DFT results

Pnma BiCuS₂(001) covered by Fm3̄m Al(100) was studied in r2SCAN+rVV10, where its shortest distance across equals 2.38 Å and its interface dipole equals -0.547 eV.
Within r2SCAN+rVV10, R3̄ CrGeTe₃(0001) covered by I4₁/amd CaCrO₄(100) is found to have a shortest distance across of 3.09 Å and an interface dipole of 0.31 eV.
Within r2SCAN+rVV10, I-42d ZnGeP2(100) on F-43m AlP(100), fit 2 is found to have a shortest distance across of 2.31 Å.
Within r2SCAN+rVV10, Fd3̄m ZnGa₂O₄(100) covered by I4₁/a BaWO₄(001) is found to have a shortest distance across of 1.98 Å and an interface dipole of -0.97 eV.
Within r2SCAN+rVV10, I4̄2d ZnSnAs₂(100) covered by F4̄3m InP(100), lattice match 2 is found to have a shortest distance across of 2.34 Å.
F4̄3m InP(110) covered by Pm3̄m LiTl(110) was studied in r2SCAN+rVV10, where its shortest distance across equals 2.52 Å and its interface dipole equals -0.98 eV.
Within r2SCAN+rVV10, P6₃/mmc WSe₂(0001) covered by Fm3̄m NdTe(100) is found to have a shortest distance across of 3.33 Å and an interface dipole of -0.958 eV.
P3̄m1 CaI₂(0001) covered by Fm3̄m Au(111) was studied in r2SCAN+rVV10, where its shortest distance across equals 3.36 Å and its interface dipole equals 0.880 eV.
P2₁/m Y₂S₃(101̄) covered by Pm3̄m HfIr₃(100) was studied in r2SCAN+rVV10, where its shortest distance across equals 2.32 Å and its interface dipole equals 1.68 eV.
I4̄2m NiSi₃P₄(100) covered by Pm3̄m Sc₃InN(100) was studied in r2SCAN+rVV10, where its shortest distance across equals 2.48 Å and its interface dipole equals -1.77 eV.
Within r2SCAN+rVV10, Fm3̄m Rb₂O(100) covered by C2/m TaSb₂(001), lattice match 2 is found to have a shortest distance across of 1.95 Å and an interface dipole of 3.11 eV.
Within r2SCAN+rVV10, Pmc2₁ ScAlN₂(100) [wurtzite (11-20)] covered by I4̄ Ti₃Ge(101) is found to have a shortest distance across of 1.91 Å and an interface dipole of -0.19 eV.